DFT results

According to r2SCAN, Br on O's site in amorphous Hf2Si2O5N2 (mean over sites) (remark: the same calculation in HSE06 failed its lab check in oxides; a learned potential made the glass) has a transition level above valence band (+1/0) of 2.55 eV, a transition level above valence band (0/-1) of 2.69 eV and a transition level above valence band (+1/-1) of 2.62 eV. At the r2SCAN level, RbZn$_{2}$(SeO$_{3}$)$_{2}$(OH) (P-1, #2) shows an electrons per atom (filled shells, Rb 4p) of 6.0, a band centre from the valence band top (filled shells, Rb 4p) of -8.62 eV, an electrons per atom (filled shells, Zn 3d) of 9.9, a band centre from the valence band top (filled shells, Zn 3d) of -4.10 eV, an electrons per atom (filled shells, H 1s) of 0.3 and a band centre from the valence band top (filled shells, H 1s) of -5.54 eV. At the r2SCAN+U level, V$_{2}$SiO$_{4}$ (Pnma, #62) (remark: the magnetic order is undecided) shows a net moment of 0.00 μB per atom. According to r2SCAN, the (100) surface plane of Fe$_{5}$Ga$_{2}$Si (P4/mmm, #123) has a surface energy of 1.39 J/m². According to PBEsol, LiZn$_{2}$AlSe$_{4}$ (I-42m, #121) has an elastic Debye temperature of 267.6 K. According to r2SCAN+rVV10, the 121Sb Mössbauer spectrum of Ba7Bi2SbO2 (I4/mmm) has an isomer shift against InSb (Sb) of 1.27 mm/s and a quadrupole coupling (Sb) of 0.61 mm/s. According to PET-OMat-S (machine-learned potential), Ru$_{2}$Cu$_{7}$Al$_{3}$ (I-4m2, #119) has a volume of 12.8 Å³ per atom. At the r2SCAN+rVV10 level, In$_{2}$Sn$_{2}$Bi$_{3}$ (Cmmm, #65) (remark: elastically unstable) shows an elastic constant (C44) of -5.2 GPa, an elastic constant (C55) of -4.9 GPa and an elastic constant (C66) of 29.7 GPa. According to r2SCAN+rVV10, LiAgHgI$_{4}$ (I-4, #82) has a field gradient Vzz (Li) of 0.00 ×10²¹ V/m², a field gradient's asymmetry (Ag) of 0.00, a field gradient Vzz (I) of 35.9 ×10²¹ V/m², a field gradient's asymmetry (I) of 0.68 and a quadrupole coupling size (I) of 597 MHz. According to HSE06 + SOC, conduction electrons in Y$_{2}$TeS$_{2}$ (Immm, #71) has a Seebeck coefficient at 300 K (doping 1e+18 per cm³) of -473 μV/K, a Seebeck coefficient at 300 K (doping 1e+19 per cm³) of -286 μV/K, a Seebeck coefficient at 300 K (doping 1e+20 per cm³) of -142 μV/K and a Seebeck coefficient at 300 K (doping 1e+21 per cm³) of -55 μV/K. According to r2SCAN + SOC, NaBiVCl$_{6}$ (P-31c, #163) has an orbital moments (spins along c, V) of -0.035 μB and an orbital moments (spins along [1 −1 0], V) of -0.034 μB. According to r2SCAN + SOC, LaY$_{2}$In$_{3}$Te$_{6}$ (C2/m, #12) (remark: The undoped crystal's own electrons and holes change the coefficient by 10 μV/K or more up to 10¹⁸ per cm³ at 300 K, up to 10¹⁹ at 600 K and up to 10¹⁹ at 900 K, and the second set's often at heavier doping and lower temperature too. Those values hang on the gap, and on giving electrons and holes the same relaxation time. r2SCAN usually makes a gap too narrow. HSE06 gives these bands a gap of 0.28 eV) has a undoped Seebeck coefficient (300 K) of 121 μV/K, a undoped Seebeck coefficient (600 K) of 62 μV/K and a undoped Seebeck coefficient (900 K) of 51 μV/K. At the r2SCAN+rVV10 level, Cd(0001)/polar orthorhombic hafnia-structured HfO$_{2}$(210) (remark: this method failed a lab check: a work of adhesion's change between two substrates) shows a work of separation of 0.750 J/m², a work of adhesion (at most twice the metal's surface energy) of 0.747 J/m² and a contact angle of 51.3 degrees. According to r2SCAN+rVV10, Sr$_{3}$In$_{2}$As$_{4}$ (C2/c, #15) (at 600 kelvin) has a frequency below which heat is carried in 100 nm grains (50%) of 36 cm-1 and a frequency below which heat is carried in 100 nm grains (90%) of 125 cm-1. According to HSE06, Li$_{3}$Ba$_{4}$CuAs$_{4}$ (P6$_{3}$/mmc, #194) has a computed band gap of 1.06 eV. At the r2SCAN+rVV10 level, CuBr$_{3}$ (P-1, #2) shows a mean Bader charge (Cu) of 0.78 e and a mean Bader charge (Br) of -0.26 e. According to r2SCAN + SOC, SrAg2S2 (P-3m1) has a undoped Seebeck coefficient (900 K) of -466 μV/K. At the PBEsol level, Cd on the Cu site (Cd$_\text{Cu}$) (site 1 of 2) in famatinite-type Cu$_{3}$AsSe$_{4}$ (with 16.7% cadmium) (remark: doubtful: the average over energy may be far from the value at the Fermi level itself, and can even change the other way) shows a density of states within about 0.4 eV of the Fermi level of 0.360 states/eV per atom. According to HSE06+BSE, CsNa$_{2}$SbSe$_{2}$S$_{2}$ (Fmm2, #42) has a binding energy of the lowest direct exciton of 1.039 eV and an energy of the lowest bright exciton of 2.368 eV. At the r2SCAN level, Pd2Be3Si (P63/mmc) shows a net moment of 0.00 μB per atom. At the r2SCAN+SOC level, a neutral Pt-on-V antisite in VRuCoPt (Pmmm) (32-atom cell, from the pure elements) (remark: doubtful: it includes the strain energy of another functional's geometry) shows a defect formation energy of 2.13 eV. According to r2SCAN, neutral Pt on the Al site (Pt$_\text{Al}$) (site 1 of 5) in Pt$_{3}$Cu$_{2}$Al$_{10}$ (C2/m, #12) (45-atom simulation cell) has a mean outward shift of the defect site's first shell of neighbours of 0.005 Å and a largest shift of a host atom of 0.133 Å. At the r2SCAN level, Na4Pu3ZrS8 (R-3m) shows a site moments (Pu) of 4.85 μB and a site moments (Zr) of 0.21 μB. According to HSE06, SnO$_{2}$Se$_{2}$Cl$_{8}$ (C2/c, #15) has a computed least direct gap of 4.16 eV, a computed band gap with spin-orbit coupling of 4.02 eV and a computed least direct gap with spin-orbit coupling of 4.14 eV. At the r2SCAN level, Nb$_{3}$Rh$_{2}$Pt$_{3}$ (Pmmm, #47) shows a reflectance (450 nm) of 61 %, a reflectance (550 nm) of 63 %, a reflectance (633 nm) of 65 % and a reflectance (650 nm) of 65 %. At the RPA@r2SCAN level, ScNbO4 (P-4m2) shows an energy of formation of -3.15 eV per atom. At the r2SCAN level, CuAg$_{5}$ (C2/m, #12) shows an interband ε2 (0.5 eV) of 11, an interband ε2 (0.75 eV) of 2.8, an interband ε2 (1 eV) of 1.1, an interband ε2 (1.25 eV) of 0.53, an interband ε2 (1.5 eV) of 0.30 and an interband ε2 (2 eV) of 0.41. According to r2SCAN, Mg$_{8}$Cu$_{2}$Au (C2/m, #12) has an electrons per atom (filled shells, Cu 3d) of 9.9, a band centre from the Fermi level (filled shells, Cu 3d) of -3.25 eV, an electrons per atom (filled shells, Au 5d) of 9.8 and a band centre from the Fermi level (filled shells, Au 5d) of -5.25 eV. According to PBEsol, Sc3AsTe2 (C2/m) has a shear modulus of 44 GPa and a Young's modulus of 111 GPa. At the r2SCAN + SOC level, Fe$_{2}$Ni$_{2}$Pd$_{2}$Pt (C2/m, #12) shows a spin magnetisation of 1.14 T. According to r2SCAN, GaTiTaO6 (P42nm) has an electrons per atom (filled shells, Ta 5d) of 2.2, a band centre from the valence band top (filled shells, Ta 5d) of -4.13 eV, an electrons per atom (filled shells, O 2p) of 4.9 and a band centre from the valence band top (filled shells, O 2p) of -2.79 eV. At the r2SCAN+rVV10 level, bcc Ra(110)/fcc Au(111) shows a work of separation of 2.03 J/m², a shortest distance across of 3.04 Å and a contact potential of -2.90 eV.